Calculated properties

Q: What does optB88-vdW give for rock-salt europium sulfide (remark: the same as its TO mode, since it is a metal in this method)?
A: The wavenumber of the LO mode at the zone centre is 206 cm⁻¹.
When it is measured, the zone-centre LO phonon is 33 meV (approximate value).